Calculated properties

r²SCAN run on CsAlO2 (space group Fd-3m) finished: average electron effective mass = 0.36 m_0